Computed values

We ran DFT-PBE on Ta4AlC3 [P63/mmc] and found that its unit cell volume (Z = 2) is 206.7 Å³.
We ran DFT-r2SCAN on Ca<sub>2</sub>In<sub>3</sub> [Fdd2] and found that its cell volume V (40 atoms) is 1132 Å³.
When Cd3HgSSe3 [Amm2] is calculated with MACE-MPA-0 (machine-learned potential), the conventional cell volume is 471.4 Å³ and the number of atoms in the cell is 16.
When γ-bismuth stannate is calculated with PET-MAD-S 1.6+D3(BJ) (machine-learned potential), the unit-cell volume (Z = 8) is 1191 Å³ and the volume per atom is 13.54 Å³.
When BeZnSnPbBi<sub>4</sub> [I-4] is calculated with vdW-DF2, the volume of the conventional unit cell (16 atoms) is 605.0 Å³ and the volume per atom is 37.81 Å³.
When Nb5WCo4 [P4/mmm] is calculated with SOGGA, the cell volume V is 142.1 Å³, the number of atoms in the cell is 10 and the volume per atom is 14.21 Å³.
When Hf<sub>2</sub>BiAs [R-3m] is calculated with DFT-PBEsol, the volume of the conventional unit cell (hexagonal axes, 12 atoms) is 265.7 Å³.
We ran DFT-PBEsol on Sr<sub>2</sub>CaB<sub>6</sub>O<sub>12</sub> [R-3] and found that its cell volume (hexagonal axes, Z = 3) is 731.2 Å³.
When Cu<sub>2</sub>ZnSiTe<sub>4</sub> [P1] is calculated with PET-OMAD-S (machine-learned potential), the cell volume V is 418.5 Å³ and the number of atoms in the cell is 16.
We ran DFT-PBE on TlAlZr<sub>2</sub>O<sub>6</sub> [Amm2] and found that its unit cell volume (20 atoms) is 369.6 Å³.
We ran DFT-r2SCAN on CaTi<sub>2</sub>Nb<sub>4</sub>N<sub>10</sub> [Cm] and found that its volume of the unit cell is 413.8 Å³, its number of formula units Z is 2 and its volume per atom is 12.17 Å³.
We ran DFT (LDA) on RuPBr [P-6m2] (remark: doubtful) and found that its unit cell volume is 108.1 Å³, its number of atoms in the cell is 6 and its volume per atom is 18.02 Å³.
When Sc<sub>4</sub>YN<sub>5</sub> [Immm] is calculated with SevenNet-0 (machine-learned potential), the conventional cell volume (Z = 2) is 244.0 Å³ and the volume per atom is 12.20 Å³.
When FePt3 [I4/mmm] is calculated with EAM (force field), the unit-cell volume (Z = 2) is 111.2 Å³ and the volume per atom is 13.90 Å³.
When BiAlO<sub>4</sub> [I4<sub>1</sub>md] is calculated with DFT-r2SCAN, the volume of the conventional unit cell (Z = 4) is 269.8 Å³.
When Zn2InHgAl2 [P4mm] is calculated with PET-OMAD-S (machine-learned potential), the volume of the unit cell is 111.7 Å³ and the number of atoms in the cell is 6.